First-principles data

formula  symmetry  method  unit cell volume [Å³]  number of formula units Z  volume per atom [Å³]
Ba4SrGa5Sn  P-6m2, no. 187  r²SCAN  333.9  1  30.35